Computed values

[r2SCAN] Ba2CaAlGaP4 [Cm]: energy of mixing from Ba2CaAl2P4 and Ba2CaGa2P4 in the C2/m structure = 1.033 meV/atom